1. Ti2N2IBr in #25: rev-vdW-DF2 total spin moment per formula unit 0.00 μB
2. Zn11Hf3 in #71: r2SCAN total spin moment per formula unit 0.00 μB
3. IrLaSr2O6 in #148: PBE total spin moment per formula unit 2.0 μB
4. V7Ba8O22 in #166: r2SCAN total spin moment per formula unit 1.00 μB